DFT results

Task: estimate the r2SCAN result for NdAgP4O12 [P21/c] (remark: 4f levels left out).
Answer: convex hull distance ΔE_hull 0.0 meV atom⁻¹ and volumetric mass density 3.95 g/cm³

Task: estimate the Slack's formula on r2SCAN's elastic constants result for tetragonal Ba2S3 [#109].
Answer: lattice thermal conductivity estimated with the Slack equation at 300 K 1.3 W/(m·K)

Q: What does SG4 give for Ta2Ga2O2BrCl7 [P1]?
A: The theoretical Eg is 1.67 eV.

Task: estimate the r2SCAN result for rhombohedral Ga2Zn2Pt2Mg [#166].
Answer: electric field gradient Vzz at Mg 0.19 ×10²¹ V/m², electric field gradient asymmetry η at the magnesium nucleus 0.00, Mg quadrupolar coupling constant CQ (absolute value) 0.929 MHz, highest ν_NQR(Mg) 0.279 MHz, electric field gradient Vzz at Zn -3.17 ×10²¹ V/m² and electric field gradient asymmetry η at the zinc nucleus 0.00

Task: estimate the r2SCAN+rVV10 and r2SCAN result for monoclinic ZrHfS6 [#6].
Answer: k²_max (thickness-shear mode) 0.0 %, maximum e31,f 0.01 C m⁻² and maximum thin-film energy harvesting figure of merit 0 GPa

Task: estimate the r2SCAN+U result for orthorhombic Cr3MnO8 [#36].
Answer: conduction-band effective mass along b 6.0 m_0, me* along a 6.7 m_0 and electron effective mass along the c axis 8.6 m_0

Task: estimate the Boltzmann equation in r2SCAN, with Cd's mass set to 200.6 result for Mg3CdO4 [Pmn21] (temperature: 300, mass of: Cd, mass: 200.6).
Answer: wave-like tunneling fraction of the lattice thermal conductivity at 300 K from the Boltzmann transport equation in r2SCAN with the mass of one element altered 1.45 %, four-phonon contribution to the total scattering rate of heat-carrying phonons at 300 K with one element's mass modified (BTE, r2SCAN) 7.0 %, mean free path Λ50 at which the normalized cumulative κ_lat reaches 0.5 (r²SCAN BTE, one element's mass modified, T = 300 K) 242.8 nm, a-axis lattice thermal conductivity κ_lat at 300 K with mass substitution on one element (r2SCAN, phonon BTE) 19.45 W/(m·K), κL along b at 300 K (r2SCAN, phonon BTE, modified mass for one element) 16.32 W/(m·K) and c-axis lattice thermal conductivity at 300 K from the Boltzmann transport equation in r2SCAN with the atomic mass of one element altered 23.85 W/(m·K)

Task: estimate the r2SCAN+rVV10 result for orthorhombic Ca3SbTe [#64].
Answer: average partial charge on calcium by Bader partitioning 1.35 e, average partial charge on antimony by Bader partitioning -2.08 e and average partial charge on tellurium by Bader partitioning -1.57 e

Task: estimate the HSE06 result for Pt2Mo-type Ni2Mo.
Answer: lowest optical phonon frequency at Γ (imaginary shown as negative) 160.0 cm⁻¹

Q: What does r2SCAN give for cubic ReErSr2O6 [#225] (remark: 4f moments left out)?
A: The log-log slope of magnetic moment versus volume is 0.08 and the modulus of hydrostatic compression is 164 GPa.

Q: What does r2SCAN give for monoclinic Sc3YLa [#12]?
A: The magnetisation μ0M is 0.016 T and the spin polarisation at the Fermi level is -6 %.

Q: What does r2SCAN give for orthorhombic Ir5RuW2 [#38]?
A: The mean atoms-in-molecules (AIM) basin volume for W is 12.1 Å³, the mean atoms-in-molecules (AIM) basin volume for Ru is 13.4 Å³ and the mean atoms-in-molecules (AIM) basin volume for Ir is 15.4 Å³.

Q: What does r2SCAN give for orthorhombic AgNi2Sr2 [#71] (remark: metallic, and in good metals electrons carry most of the heat)?
A: The bulk modulus divided by modulus of rigidity is 2.53, the P-wave velocity VP is 3.73 km/s, the speed of sound (transverse waves) is 1.90 km/s, the mean sound speed is 2.13 km/s, the TD is 226 K and the minimum lattice thermal conductivity is 0.53 W/(m·K).

Q: What does r2SCAN give for monoclinic Pt5Sb2 [#15]?
A: The average partial charge on platinum by Bader partitioning is -0.38 e and the average partial charge on antimony by Bader partitioning is 0.95 e.

Task: estimate the r2SCAN+rVV10 result for triclinic C28H20Cl6FeN4 [#2].
Answer: electron density-of-states effective mass 8.4 m_0, Nc at 300 K 6.1e+20 cm^-3, energy separation to the next conduction band 0.09 eV, density-of-states mass md* for holes 20 m_0, NV (300 K) 2.3e+21 cm^-3 and VB1–VB2 splitting 0.01 eV

Task: estimate the r2SCAN result for monoclinic In2BaSi3O10 [#11].
Answer: mean atoms-in-molecules (AIM) basin volume for Ba 24.1 Å³, mean atoms-in-molecules (AIM) basin volume for In 12.0 Å³, mean atoms-in-molecules (AIM) basin volume for Si 2.8 Å³ and mean atoms-in-molecules (AIM) basin volume for O 14.8 Å³